According to r²SCAN+rVV10, AgSnTeSe (R-3m) has an absorption of a small sphere in water (400 to 700 nm) of 11 μm²/μm³ and an absorption of a small sphere in water (700 to 1350 nm) of 7.8 μm²/μm³.
According to r²SCAN+U, Mn2O3F (Amm2) has a states at the Fermi level of 0.10 per eV per atom.